| Crystal | Symmetry | Functional | Remark | Result |
|---|---|---|---|---|
| tetragonal Ba5Zr4O12 | I4/mmm, no. 139 | r2SCAN | - | net moment 0.00 μB/formula unit |
| AgZnInTe3 | Cm | r2SCAN+rVV10 | - | total magnetic moment 0.00 μB/formula unit |
| Cu3Fe2W2O12 | Pn-3 | r2SCAN+U | - | magnetic moment 7.00 μB per formula unit |
| hexagonal KNbSe2 | P6_3/mmc, no. 194 | r2SCAN | - | magnetic moment per formula unit 0.00 μB |
| BaLa2Hf6N9 | C2/m | r2SCAN | - | net moment per formula unit 0.00 μB |
| Fe3CoPdIr | P3m1 | WC | another spin order may be lower | net moment 9.90 μB/formula unit |
| trigonal RbNiInCl6 | P312, no. 149 | r2SCAN+rVV10 | - | net magnetic moment 2.00 μB/formula unit |
| paraelectric hexagonal LuFeO3 | - | r2SCAN+rVV10 | - | total spin moment 0.00 μB/formula unit |
| orthorhombic BaRhPb | Pnma, no. 62 | PBE | - | total magnetic moment per formula unit 0.00 Bohr magnetons |
| antiperovskite MnFe3N | - | TPSS | - | net magnetic moment 10.90 μB per formula unit |
| SD-Li2PO2N | - | HSE06+D3 | - | magnetic moment 0.00 μB per formula unit |
| CaBeGe | P4/nmm | r2SCAN+rVV10 | - | net moment 0.00 μB/formula unit |
| tetragonal FeIn2S4 | I-4, no. 82 | v2-sregTM | another spin order may be lower | net magnetisation 4.00 μB per formula unit |
| tetragonal Zr3Cu4Ge6 | I4/mmm, no. 139 | r2SCAN+rVV10 | - | magnetic moment 0.00 μB per formula unit |
| trigonal TlAg14In6Ga7O28 | P-3, no. 147 | r2SCANh | - | magnetic moment per formula unit 0.00 μB |
| monoclinic Cs2KCo2O5 | Cm, no. 8 | r2SCAN+U | the magnetic order is undecided | total magnetic moment 1.0 μB/formula unit |
| orthorhombic AlCoRuNi | Pmmm, no. 47 | r2SCAN | another spin order may be lower | magnetic moment 3.14 μB per formula unit |
| InCl3 | C2/m | r2SCAN | - | magnetic moment per formula unit 0.00 μB |
| LiTiPtTl | F-43m | r2SCAN+rVV10 | - | magnetic moment 0.00 μB per formula unit |
| RbAsO2 | Pbcm | r2SCAN | - | magnetic moment 0.00 μB/formula unit |
| Zn2Ge5(NH2)4S10 | I-4 | HSE06 | - | magnetic moment 0.00 μB/formula unit |
| Sr2IrO4 | P4/mmm | HLE16 | - | magnetic moment per formula unit 0.00 μB |
| rhombohedral Cs2RbZrCl6 | R-3m, no. 166 | r2SCAN+rVV10 | - | net magnetisation 1.0 μB per formula unit |
| Mn2CoPd | P4/mmm | r2SCAN | - | net magnetisation 9.31 μB per formula unit |
| trigonal Re2N | P-31m, no. 162 | r2SCAN | - | net magnetic moment 0.00 μB per formula unit |
| tetragonal Cs2PuCl4 | I4/mmm, no. 139 | r2SCAN+U | - | magnetic moment 6.00 μB/formula unit |
| chalcopyrite MnGeAs2 | - | SCAN | in its own antiferromagnetic order | net magnetic moment 0.00 μB/formula unit |
| orthorhombic Ba2CoCuN2 | Pmmm, no. 47 | AM05 | - | magnetic moment 0.00 μB per formula unit |
| γ-CoV2O6 | P-1, no. 2 | r2SCAN+U | the magnetic order is undecided | net magnetisation 3.00 μB per formula unit |
| monoclinic Sr3Co2O6 | C2, no. 5 | r2SCAN+U | - | net moment 0.00 μB/formula unit |
| orthorhombic Fe2CoB | Pna2_1, no. 33 | PBE | - | magnetic moment 5.49 μB/formula unit |
| AlReO4 | C2/m | r2SCAN | - | total spin moment 0.00 μB/formula unit |